Formula & Symmetry & Method & Remark & Result \\
\hline
zinc-blende cadmium sulfide & F$\bar{4}$3m & r2SCAN + SOC & - & undoped carriers of each sign (900 K) 3.3e+15 per cm³ \\
Rh$_2$WO$_6$ & P4$_2$/mnm & r2SCAN + SOC & The undoped crystal's own electrons and holes change the coefficient by 10 μV/K or more up to 10²⁰ per cm³ at 300 K, up to 10²¹ at 600 K and up to 10²¹ at 900 K, and the second set's often at heavier doping and lower temperature too. Those values, of which some even have their sign reversed, hang on the gap, and on giving electrons and holes the same relaxation time. r2SCAN usually makes a gap too narrow. HSE06 gives these bands a gap of 1.21 eV & undoped carriers of each sign (300 K) 2.9e+19 per cm³; undoped carriers of each sign (600 K) 1.2e+20 per cm³; undoped carriers of each sign (900 K) 2.8e+20 per cm³ \\
Cu$_2$TeSe$_3$ & Cc & HSE06 + SOC & - & undoped carriers of each sign (600 K) 6e+15 per cm³; undoped carriers of each sign (900 K) 3.6e+17 per cm³ \\
Pb3SnTe4 & P4/mmm & r2SCAN + SOC & The undoped crystal's own electrons and holes change the coefficient by 10 μV/K or more up to 10¹⁹ per cm³ at 300 K, up to 10¹⁹ at 600 K and up to 10²⁰ at 900 K, and the second set's often at heavier doping and lower temperature too. Those values, of which some even have their sign reversed, hang on the gap, and on giving electrons and holes the same relaxation time. r2SCAN usually makes a gap too narrow. HSE06 gives these bands a gap of 0.06 eV & undoped carriers of each sign (300 K) 2e+18 per cm³; undoped carriers of each sign (600 K) 8.9e+18 per cm³; undoped carriers of each sign (900 K) 2.5e+19 per cm³ \\
Nb2O3 & R-3 & HSE06 + SOC & The electrons are so heavy that they may hop rather than move in bands, which the calculation assumes & undoped carriers of each sign (300 K) 1.5e+16 per cm³; undoped carriers of each sign (600 K) 4.3e+18 per cm³; undoped carriers of each sign (900 K) 3.5e+19 per cm³ \\
orthorhombic silver indium sulfide & - & r2SCAN + SOC & The undoped crystal's own electrons and holes change the coefficient by 10 μV/K or more up to 10¹⁸ per cm³ at 900 K, and the second set's often at heavier doping and lower temperature too. Those values hang on the gap, and on giving electrons and holes the same relaxation time. r2SCAN usually makes a gap too narrow. HSE06 gives these bands a gap of 1.61 eV & undoped carriers of each sign (600 K) 2.6e+15 per cm³; undoped carriers of each sign (900 K) 1.3e+17 per cm³ \\
OsGe$_2$ (osmium digermanide) & C2/m & HSE06 + SOC & - & undoped carriers of each sign (300 K) 5.1e+17 per cm³; undoped carriers of each sign (600 K) 1.2e+19 per cm³; undoped carriers of each sign (900 K) 4.7e+19 per cm³ \\
Li4Ba3Sb4 & Immm & HSE06 + SOC & - & undoped carriers of each sign (300 K) 1e+19 per cm³; undoped carriers of each sign (600 K) 3.4e+19 per cm³; undoped carriers of each sign (900 K) 6.8e+19 per cm³ \\
Ba$_2$ZnN$_2$ & I4/mmm & HSE06 + SOC & - & undoped carriers of each sign (600 K) 8.5e+14 per cm³; undoped carriers of each sign (900 K) 9.6e+16 per cm³ \\
SrAg2Si2 & I4/mmm & r2SCAN + SOC & The undoped crystal's own electrons and holes change the coefficient by 10 μV/K or more up to 10²⁰ per cm³ at 300 K, up to 10²¹ at 600 K and up to 10²¹ at 900 K, and the second set's often at heavier doping and lower temperature too. Those values hang on the overlap, and on giving electrons and holes the same relaxation time. r2SCAN can close a real gap & undoped carriers of each sign (300 K) 6.6e+21 per cm³; undoped carriers of each sign (600 K) 6.6e+21 per cm³; undoped carriers of each sign (900 K) 6.6e+21 per cm³ \\
WSe2 & P-6m2 & r2SCAN + SOC & The undoped crystal's own electrons and holes change the coefficient by 10 μV/K or more up to 10¹⁸ per cm³ at 900 K, and the second set's often at heavier doping and lower temperature too. Those values hang on the gap, and on giving electrons and holes the same relaxation time. r2SCAN usually makes a gap too narrow. HSE06 gives these bands a gap of 1.46 eV & undoped carriers of each sign (600 K) 2e+15 per cm³; undoped carriers of each sign (900 K) 1.7e+17 per cm³ \\
Cu2MgSnTe4 & I-4 & r2SCAN + SOC & The undoped crystal's own electrons and holes change the coefficient by 10 μV/K or more up to 10¹⁹ per cm³ at 300 K, up to 10²⁰ at 600 K and up to 10²⁰ at 900 K, and the second set's often at heavier doping and lower temperature too. Those values, of which some even have their sign reversed, hang on the gap, and on giving electrons and holes the same relaxation time. r2SCAN usually makes a gap too narrow. HSE06 gives these bands a gap of 0.54 eV & undoped carriers of each sign (300 K) 2e+18 per cm³; undoped carriers of each sign (600 K) 1.3e+19 per cm³; undoped carriers of each sign (900 K) 3.8e+19 per cm³ \\